DFT results

compound; space group; theory; result
Ca3Sc2HfAs6; C2/m; r2SCAN; DOS at EF with SOC 0.36 per eV per atom
Bi6AsO12; R-3; r2SCAN; DOS at EF with SOC 0.48 per eV per atom
W5Mo; Cmmm; r2SCAN; DOS at EF with SOC 0.37 per eV per atom
HfFeZn2; Cmcm; r2SCAN; "DOS at EF with SOC 0.61 per eV per atom; cohesive energy Ec including the spin-orbit interaction 3.45 eV/atom"
Nb12CuSn3; Pmmm; r2SCAN; DOS at EF with SOC 1.22 per eV per atom
Mg2Ir3Si; R-3m; r2SCAN; "DOS at EF with SOC 0.81 per eV per atom; cohesive energy Ec including the spin-orbit interaction 5.06 eV/atom"
Au8In2Al; C2/m; r2SCAN; DOS at EF with SOC 0.30 per eV per atom
YTaNbIr2; I-4m2; r2SCAN; "DOS at EF with SOC 0.66 per eV per atom; cohesive energy Ec including the spin-orbit interaction 6.83 eV/atom"
IrPtGe; F-43m; r2SCAN; DOS at EF with SOC 0.32 per eV per atom
BaRuSnP; P4/nmm; r2SCAN+rVV10; DOS at EF with SOC 0.34 per eV per atom
BaAg4Sb2; P42/mnm; r2SCAN; DOS at EF with SOC 0.23 per eV per atom
Rh2Te; P-62m; r2SCAN; DOS at EF with SOC 0.39 per eV per atom